Computed values

r2SCAN+U predicts that CsFePO₅ (P1̄) has a volume of 16.7 Å³ per atom.

r2SCAN+D3(BJ) gives the (100) surface of SrO3 (Aea2) (8.8 Å film) a surface energy of 0.66 J/m².

HSE06 gives the lithium interstitial in wurtzite gallium mononitride (P6₃mc) a net spin moment (charge +1) of 0 μB.

a learned potential, on a structure that the potential relaxed and DFT didn't predicts that Zr₂MnNiPt₂Sb₃ (Imm2) has a volume by a learned potential, on a structure that it relaxed and DFT didn't of 20.14 Å³ per atom, a formation energy by a learned potential, on a structure that it relaxed and DFT didn't of -0.741 eV per atom and an energy above rivals by a learned potential, on a structure that it relaxed and DFT didn't of 30 meV per atom.

rVV10 predicts that phosphorus replacing selenium (site 3 of 5) in InGa₇Te₃Se₅ (P3m1) (on 1 of 15 sublattice sites) has a substitution energy of 1.11 eV.

r2SCAN predicts that CaBi2O4 (C2/m) has an elastic constant (C46) of 11.6 GPa.

r2SCAN with HSE06 band edges gives nickel replacing carbon in 4H-carborundum (P6₃mc) (Wyckoff 2a (0, 0, 0.19), at the chemical potential limit that most favors the defect) a formation energy with Fermi level in mid gap of 5.07 eV.

r2SCAN+rVV10 gives Sr₃Se₂S (P3̄m1) a vibrational free energy (50 K) of 24 meV/atom, a vibrational free energy (100 K) of 20 meV/atom, a vibrational free energy (200 K) of -3 meV/atom, a vibrational free energy (298 K) of -37 meV/atom, a vibrational free energy (600 K) of -185 meV/atom and a vibrational free energy (1000 K) of -442 meV/atom.

HSE06 predicts that Cs₂PtH₆(331) (Fm3̄m) (outermost layer 2 H, subsurface Cs, from the bulk band edges) has a surface electron affinity of 1.08 eV.

r2SCAN+rVV10 gives CsDyS₂ (P6₃/mmc) (at T = 600 K) a lattice thermal conductivity within one 100 nm grain (a) of 1.8 W/(m K), a lattice thermal conductivity within one 100 nm grain (b) of 1.8 W/(m K) and a lattice thermal conductivity within one 100 nm grain (c) of 0.94 W/(m K).

r2SCAN gives Mg₅AuIn₄ (P4/mmm) a formation energy of -0.23 eV per atom.

r2SCAN predicts that KCrHfS₄ (Pm) has a formation energy of -1.55 eV per atom.

r2SCAN+rVV10 gives Fr5AgBi2 (R-3m) a mean Bader basin volume (Fr) of 46.8 Å³, a mean Bader basin volume (Ag) of 34.7 Å³ and a mean Bader basin volume (Bi) of 61.5 Å³.

r2SCAN predicts that CaRuIr₂Ga₄ (R3̄m) has a wavelength (dip in reflectance) of 560 nm and a reflectance (dip in reflectance) of 48 %.

r2SCAN+rVV10 predicts that Na₂ZrI₆ (R3̄) has a distance to the next valence band of 0.12 eV.

r2SCAN + spin-orbit coupling gives hole carriers in monoclinic Pt₃Si (remark: The undoped crystal's own electrons and holes change the coefficient by 10 μV/K or more up to 10²¹ per cm³ at 300 K, up to 10²¹ at 600 K and up to 10²¹ at 900 K, and the second set's often at heavier doping and lower temperature too. Those values hang on the overlap, and on giving electrons and holes the same relaxation time) a Seebeck coefficient at 300 K (doping 1e+18 per cm³) of 7 μV/K, a Seebeck coefficient at 300 K (doping 1e+19 per cm³) of 8 μV/K, a Seebeck coefficient at 300 K (doping 1e+20 per cm³) of 11 μV/K and a Seebeck coefficient at 300 K (doping 1e+21 per cm³) of 30 μV/K.

r2SCAN predicts that K₃TbGe₃O₈(OH)₂ (Pnma) has an electron mass (along b) of 0.48 m_e, an electron mass (along c) of 0.48 m_e and an electron mass (along a) of 0.49 m_e.

HSE06 predicts that Ba₃Fe₂RuO₉ (P6₃mc) has a theoretical band gap of 0.00 eV.

r2SCAN+U, at the ground state's structure predicts that GdBrF₂ (P2₁/m) has an estimated depth of Ce³⁺'s 5d level below the conduction band of 0.51 eV.

r2SCAN gives Ho₂Cu₂O₅ (Pna2₁) (remark: 4f levels left out) an energy above hull of 31 meV/atom, a density of 7.69 g/cm³ and a net moment without 4f moments of 0.00 μB per formula unit.

r2SCAN+rVV10 predicts that P63/mmc TaS2(0001) on P-6m2 TaN(11-20) has a work of separation of 2.10 J/m², a shortest distance across of 2.41 Å and a contact potential of 1.47 eV.

r2SCAN predicts that an Y₃Pd gate on alumina (remark: a learned potential made the glass) has a work function of the parted electrode of 2.954 eV.

r2SCAN gives La₆FeRh₂ (P2₁/c) a field gradient Vzz (Fe) of -3.67 ×10²¹ V/m², a field gradient's asymmetry (Fe) of 0.41, a field gradient Vzz (Rh) of -9.82 ×10²¹ V/m² and a field gradient's asymmetry (Rh) of 0.21.

r2SCAN+rVV10 predicts that KSmTe₂ (R3̄m) has a hole mass (in the ab plane) of 0.38 m_e and a hole mass (along c) of 2.1 m_e.